First-principles data

Sr₂PtSb₂ [C2/m] by r²SCAN+rVV10 => Pt 5d orbital occupancy per atom 9.3, Pt 5d-band center vs. EF (occupied states) -3.17 eV, Sb 5s orbital occupancy per atom 1.7, Sb 5s-band center vs. EF (occupied states) -9.70 eV, Sb 5p orbital occupancy per atom 4.2, Sb 5p-band center vs. EF (occupied states) -2.83 eV
Li₄Y₃SbSe₈ [R3̄m] by DFT (r2SCAN) => Y 4d orbital occupancy per atom 1.8, Sb 5s orbital occupancy per atom 1.9, centroid of the occupied Sb 5s PDOS (E_VBM = 0) -7.93 eV, Sb 5p orbital occupancy per atom 2.3, Se 4p orbital occupancy per atom 4.9, centroid of the occupied Se 4p PDOS (E_VBM = 0) -2.27 eV
SiSCl [P-1] by r²SCAN+rVV10 => Si 3p orbital occupancy per atom 2.2, S 3p orbital occupancy per atom 4.5, centroid of the occupied S 3p PDOS (E_VBM = 0) -2.65 eV, Cl 3p orbital occupancy per atom 5.4, centroid of the occupied Cl 3p PDOS (E_VBM = 0) -3.21 eV
U₄Re₇Si₆ [Im3̄m] by DFT (r2SCAN) => U 6d orbital occupancy per atom 3.2, U 6d-band center vs. EF (occupied states) -3.50 eV, U 5f orbital occupancy per atom 2.9, U 5f-band center vs. EF (occupied states) -1.11 eV, Re 5d orbital occupancy per atom 5.9, Re 5d-band center vs. EF (occupied states) -2.53 eV
Co₂Ga₅ [P6₃/mmc] by DFT (r2SCAN) => Co 3d orbital occupancy per atom 8.0, Co 3d-band center vs. EF (occupied states) -1.91 eV, Ga 4s orbital occupancy per atom 1.0, Ga 4s-band center vs. EF (occupied states) -6.91 eV, Ga 4p orbital occupancy per atom 2.1, Ga 4p-band center vs. EF (occupied states) -4.70 eV
Cs₃Tb₂Br₉ [R3̄c] by r²SCAN+rVV10 => Cs 5p orbital occupancy per atom 6.0, centroid of the occupied Cs 5p PDOS (E_VBM = 0) -6.54 eV, Tb 5d orbital occupancy per atom 1.8, Br 4p orbital occupancy per atom 5.5, centroid of the occupied Br 4p PDOS (E_VBM = 0) -1.16 eV
Ni₆AgAl [P4/mmm] by DFT (r2SCAN) => Ni 3d orbital occupancy per atom 8.9, Ni 3d-band center vs. EF (occupied states) -1.89 eV, Ag 4d orbital occupancy per atom 9.8, Ag 4d-band center vs. EF (occupied states) -5.41 eV, Al 3p orbital occupancy per atom 2.5, Al 3p-band center vs. EF (occupied states) -4.29 eV
orthorhombic CrVO4 [Cmcm] by r²SCAN+U => Cr 3d orbital occupancy per atom 4.0, centroid of the occupied Cr 3d PDOS (E_VBM = 0) -2.17 eV, V 3d orbital occupancy per atom 2.9, centroid of the occupied V 3d PDOS (E_VBM = 0) -3.88 eV, O 2p orbital occupancy per atom 4.8, centroid of the occupied O 2p PDOS (E_VBM = 0) -3.17 eV
Tl₂SiF₆ [Fm3̄m] by DFT (r2SCAN) => F 2p orbital occupancy per atom 5.6, centroid of the occupied F 2p PDOS (E_VBM = 0) -2.96 eV
ZrZn₁₆ [Cmcm] by DFT (r2SCAN) => Zr 4d orbital occupancy per atom 4.3, Zr 4d-band center vs. EF (occupied states) -2.03 eV, Zn 3d orbital occupancy per atom 10, Zn 3d-band center vs. EF (occupied states) -7.79 eV
BaGa₂Al₂ [I4/mmm] by DFT (r2SCAN) => Ba 5p orbital occupancy per atom 5.9, Ba 5p-band center vs. EF (occupied states) -13.73 eV, Ga 4s orbital occupancy per atom 1.1, Ga 4s-band center vs. EF (occupied states) -6.83 eV, Ga 4p orbital occupancy per atom 2.6, Ga 4p-band center vs. EF (occupied states) -2.99 eV
CaPa2S6 [P-31m] by r²SCAN+rVV10 => Pa 6d orbital occupancy per atom 2.7, Pa 5f orbital occupancy per atom 1.6, centroid of the occupied Pa 5f PDOS (E_VBM = 0) -1.02 eV, S 3p orbital occupancy per atom 4.5, centroid of the occupied S 3p PDOS (E_VBM = 0) -1.54 eV
ZrVCo₂ [Pnma] by DFT (r2SCAN) => Zr 4d orbital occupancy per atom 3.2, Zr 4d-band center vs. EF (occupied states) -2.44 eV, V 3d orbital occupancy per atom 3.9, V 3d-band center vs. EF (occupied states) -2.18 eV, Co 3d orbital occupancy per atom 7.9, Co 3d-band center vs. EF (occupied states) -2.12 eV
Cs₃Th₂PuSe₆ [C2/m] by r²SCAN+rVV10 => Cs 5p orbital occupancy per atom 6.0, Cs 5p-band center vs. EF (occupied states) -10.49 eV, Th 6d orbital occupancy per atom 2.4, Th 5f orbital occupancy per atom 0.5, Th 5f-band center vs. EF (occupied states) -3.18 eV, Pu 6d orbital occupancy per atom 1.8
Ni6SbSe2 [I4mm] by DFT (r2SCAN) => Ni 3d orbital occupancy per atom 8.9, Ni 3d-band center vs. EF (occupied states) -2.04 eV, Sb 5s orbital occupancy per atom 1.6, Sb 5s-band center vs. EF (occupied states) -11.34 eV, Sb 5p orbital occupancy per atom 3.6, Sb 5p-band center vs. EF (occupied states) -5.54 eV
GaPaCl₅ [C2/c] by r²SCAN+rVV10 => Ga 4s orbital occupancy per atom 2.0, centroid of the occupied Ga 4s PDOS (E_VBM = 0) -4.21 eV, Ga 4p orbital occupancy per atom 0.7, Pa 6d orbital occupancy per atom 2.0, Pa 5f orbital occupancy per atom 1.8, centroid of the occupied Pa 5f PDOS (E_VBM = 0) -1.52 eV
antifluorite K₂Se by r²SCAN+rVV10 => K 3p orbital occupancy per atom 6.0, centroid of the occupied K 3p PDOS (E_VBM = 0) -13.16 eV, Se 4p orbital occupancy per atom 5.4, centroid of the occupied Se 4p PDOS (E_VBM = 0) -0.21 eV
Y₃PdGa₅ [P6̄2m] by DFT (r2SCAN) => Ga 4p orbital occupancy per atom 2.3, Ga 4p-band center vs. EF (occupied states) -2.87 eV
La₈CoPt₂ [C2/m] by DFT (r2SCAN) => La 5d orbital occupancy per atom 2.2, La 5d-band center vs. EF (occupied states) -1.44 eV, La 4f orbital occupancy per atom 0.1, La 4f-band center vs. EF (occupied states) -1.53 eV, Co 3d orbital occupancy per atom 7.9, Co 3d-band center vs. EF (occupied states) -1.69 eV
Y4InGe3 [Pmm2] by DFT (r2SCAN) => Ge 4s orbital occupancy per atom 1.3, Ge 4s-band center vs. EF (occupied states) -8.69 eV, Ge 4p orbital occupancy per atom 3.0, Ge 4p-band center vs. EF (occupied states) -2.63 eV
YIr₂CuB [P4/mmm] by DFT (r2SCAN) => B 2p orbital occupancy per atom 2.8, B 2p-band center vs. EF (occupied states) -5.25 eV
C₇H₉N₂O₄P [P1̄] by r²SCAN+rVV10 => C 2p orbital occupancy per atom 2.8, centroid of the occupied C 2p PDOS (E_VBM = 0) -4.28 eV, H 1s orbital occupancy per atom 0.5, centroid of the occupied H 1s PDOS (E_VBM = 0) -6.07 eV, P 3p orbital occupancy per atom 1.1, centroid of the occupied P 3p PDOS (E_VBM = 0) -5.12 eV
Er2Cu(SO4)2(TeO3)2 [P-1] by r²SCAN+U => Er 5d orbital occupancy per atom 1.1, centroid of the occupied Er 5d PDOS (E_VBM = 0) -3.66 eV, Cu 3d orbital occupancy per atom 9.2, centroid of the occupied Cu 3d PDOS (E_VBM = 0) -2.91 eV, Te 5s orbital occupancy per atom 1.4, centroid of the occupied Te 5s PDOS (E_VBM = 0) -7.83 eV
ZrNi₄Al₃ [R3̄m] by DFT (r2SCAN) => Zr 4d orbital occupancy per atom 3.1, Zr 4d-band center vs. EF (occupied states) -2.36 eV, Ni 3d orbital occupancy per atom 8.9, Ni 3d-band center vs. EF (occupied states) -2.32 eV, Al 3p orbital occupancy per atom 2.4, Al 3p-band center vs. EF (occupied states) -3.99 eV
Ba₂Pd₆GaBi [C2/m] by DFT (r2SCAN) => Ga 4p orbital occupancy per atom 2.3, Ga 4p-band center vs. EF (occupied states) -2.71 eV, Bi 6s orbital occupancy per atom 1.7, Bi 6s-band center vs. EF (occupied states) -11.53 eV, Bi 6p orbital occupancy per atom 3.7, Bi 6p-band center vs. EF (occupied states) -3.03 eV
Zr₂RhPt₃Si₄ [P4̄m2] by DFT (r2SCAN) => Zr 4d orbital occupancy per atom 3.0, Zr 4d-band center vs. EF (occupied states) -2.68 eV, Rh 4d orbital occupancy per atom 8.3, Rh 4d-band center vs. EF (occupied states) -3.72 eV, Pt 5d orbital occupancy per atom 8.9, Pt 5d-band center vs. EF (occupied states) -5.03 eV
Zr3Rh2In3 [P-62m] by DFT (r2SCAN) => In 5p orbital occupancy per atom 2.3, In 5p-band center vs. EF (occupied states) -2.82 eV
Mg14FeBi [P-6m2] by DFT (r2SCAN) => Fe 3d orbital occupancy per atom 6.7, Fe 3d-band center vs. EF (occupied states) -3.00 eV, Bi 6s orbital occupancy per atom 1.9, Bi 6s-band center vs. EF (occupied states) -11.54 eV, Bi 6p orbital occupancy per atom 4.7, Bi 6p-band center vs. EF (occupied states) -3.43 eV
ScCo₂Si₃ [C2/m] by DFT (r2SCAN) => Sc 3d orbital occupancy per atom 1.9, Sc 3d-band center vs. EF (occupied states) -2.38 eV, Co 3d orbital occupancy per atom 8.1, Co 3d-band center vs. EF (occupied states) -2.10 eV, Si 3p orbital occupancy per atom 2.9, Si 3p-band center vs. EF (occupied states) -4.49 eV
CrPS₃ [Pnma] by r²SCAN+rVV10 => Cr 3d orbital occupancy per atom 4.8, centroid of the occupied Cr 3d PDOS (E_VBM = 0) -2.14 eV, P 3p orbital occupancy per atom 2.8, S 3p orbital occupancy per atom 4.5, centroid of the occupied S 3p PDOS (E_VBM = 0) -3.41 eV
Ba₄ScRu₃O₁₂ [R3̄m] by DFT (r2SCAN) => O 2p orbital occupancy per atom 5.0, centroid of the occupied O 2p PDOS (E_VBM = 0) -3.68 eV
Ba₆Y₃Cu₉O₂₀ [P1̄] by DFT (r2SCAN) => O 2p orbital occupancy per atom 5.2, O 2p-band center vs. EF (occupied states) -2.91 eV